First-principles data

DFT (r2SCAN) gives Al on Mg's site next to N on O's site in MgO (space group Fm-3m) a transition level above valence band (+2/+1) of -0.09 eV and a transition level above valence band (+1/0) of 1.09 eV.
r2SCAN+rVV10 gives BaSnP2Se8 (space group P-3, trigonal) a mean electron effective mass of 0.17 m_e.
HSE06 + spin-orbit coupling predicts that Ba2YGaTe5 (space group Cmc2_1, orthorhombic) has a undoped Seebeck coefficient (a, 600 K) of -582 μV/K, a undoped Seebeck coefficient (a, 900 K) of -428 μV/K, a undoped Seebeck coefficient (b, 600 K) of 640 μV/K, a undoped Seebeck coefficient (b, 900 K) of 538 μV/K, a undoped Seebeck coefficient (c, 600 K) of -365 μV/K and a undoped Seebeck coefficient (c, 900 K) of -238 μV/K.
DFT (r2SCAN) gives Mg2Zr (space group Cmcm) a field gradient Vzz (Zr) of -1.67 ×10²¹ V/m², a field gradient's asymmetry (Zr) of 0.32, a quadrupole coupling size (Zr) of 7.10 MHz and a highest NQR line (Zr) of 2.09 MHz.
hybrid DFT (HSE06) gives Rb2MnI4 (space group P2_1/m, monoclinic) a sizes of the largest moments within atomic spheres (Mn) of 4.50 μB.
DFT (r2SCAN) predicts that CoSi2 deposited on AlSb (110) has an interface energy of 1.33 J/m².
r2SCAN+U gives a randomly mixed alloy of CaMg0.75Co0.25Si2O6 (space group C2/c, monoclinic) a mixing energy of -0.1 meV/atom, an interaction parameter of -0.004 eV per shared site, a density of 3.39 g/cm³ and a volume above Vegard's law of 0.0 %.
DFT (r2SCAN) gives Gd2HgO4 (space group P-3m1, trigonal) a largest atomic moment of 6.84 μB, a magnetisation of 0.00 T and a lead of parallel spins over the best other order of -3 meV per magnetic atom.
hybrid DFT (HSE06) gives H_N in glassy silicon-nitrogen-oxygen (40 at.% Si, 40 at.% N and 20 at.% O) (averaged over sites) (remark: this method missed its lab check in oxides; a learned potential made the glass; often inside a band) a vertical level above valence band (charge +1 to +2) of -0.30 eV and a vertical level below conduction band (charge +1 to +2) of 4.88 eV.
HSE06 + spin-orbit coupling predicts that the Mg0.3125Zn0.6875Se–ZnTe0.3125Se0.6875 heterointerface, (001) orientation, at the in-plane lattice constant of GaAs has an electron barrier from the first layer into the second of 0.060 eV, a hole barrier from the first layer into the second of -0.817 eV, a calculated first layer's gap of 2.591 eV and a calculated second layer's gap of 1.835 eV.
r2SCAN+rVV10 gives C16H36Ag2N8O8 (space group P-1, triclinic) a field gradient Vzz (Ag) of 7.39 ×10²¹ V/m² and a field gradient's asymmetry (Ag) of 0.73.
DFT (r2SCAN) gives Ba2Pd6BSb (space group R-3m) an interband ε2 (3 eV) of 7.9 and an interband ε2 (5 eV) of 5.4.